Task: estimate the PET-MAD-S 1.6 (machine-learned potential) result for IrAl3 (space group Cmcm).
Answer: volume of the conventional unit cell 240.0 Å³ and number of formula units Z 4

Task: estimate the rSCAN result for alpha-Zr.
Answer: volume of the conventional unit cell (2 atoms) 46.72 Å³ and volume per atom 23.36 Å³

Q: What does vdW-DF2 give for SnAsS (space group P$\bar{1}$, #2)?
A: The volume of the conventional unit cell is 188.0 Å³, the number of atoms in the cell is 6 and the volume per atom is 31.34 Å³.

Q: What does rMS-RPBEl give for SrMgYTaO$_6$ (space group F$\bar{4}$3m, #216)?
A: The volume of the conventional unit cell (Z = 4) is 504.4 Å³.

Task: estimate the DFT-PBE result for In3GaS6 (space group R3).
Answer: volume of the conventional unit cell (hexagonal axes) 653.5 Å³ and number of atoms in the cell 30

Q: What does PET-OMat-S (machine-learned potential) give for GaInAsSb (space group C2/m, #12)?
A: The volume of the conventional unit cell is 190.0 Å³ and the number of formula units Z is 2.

Task: estimate the CHGNet 0.3.0 (machine-learned potential) result for Ba$_2$Sc$_2$O$_5$ (space group P4/mmm, #123).
Answer: volume of the conventional unit cell (Z = 1) 145.7 Å³

Q: What does DFT-PBE give for HgZn$_5$S$_6$ (space group P3m1, #156)?
A: The volume of the conventional unit cell (12 atoms) is 254.3 Å³.

Task: estimate the DFT-r2SCAN result for Li3SbS3 (space group R3c).
Answer: volume of the conventional unit cell (hexagonal axes) 837.1 Å³ and number of atoms in the cell 42

Q: What does DFT-r2SCAN give for TaNi$_7$P$_2$ (space group I4/mmm, #139)?
A: The volume of the conventional unit cell (20 atoms) is 237.2 Å³.

Task: estimate the DFT-r2SCAN result for MgCdSTe (space group R3m, #160).
Answer: volume of the conventional unit cell (hexagonal axes, 12 atoms) 345.3 Å³

Q: What does MS2 give for hexagonal close-packed Lu?
A: The volume of the conventional unit cell (2 atoms) is 56.15 Å³ and the volume per atom is 28.08 Å³.

Q: What does MACE-MPA-0 (machine-learned potential) give for Au2ZnSnO4 (space group P-3m1)?
A: The volume of the conventional unit cell is 116.5 Å³, the number of formula units Z is 1 and the volume per atom is 14.56 Å³.

Task: estimate the DFT-HSE06 result for HgZn$_4$S$_3$Se$_2$ (space group Imm2, #44).
Answer: volume of the conventional unit cell (20 atoms) 446.3 Å³

Q: What does r2SCAN-L give for ZrTaTi$_2$Ge$_2$ (space group P4mm, #99)?
A: The volume of the conventional unit cell (Z = 1) is 102.8 Å³.

Task: estimate the r2SCAN+rVV10 result for PbAlI$_5$ (space group P4/n, #85).
Answer: volume of the conventional unit cell 587.7 Å³ and number of atoms in the cell 14